Calculated properties

compound & space group & case & method & ⟨v$_{F}$⟩ [10⁵ m/s] \\
\hline
tetragonal GaNi$_{3}$ & I4/mmm, tetragonal & ε_[110] = +0.75%, uniaxial & r2SCAN+rVV10+SOC & 1.782 \\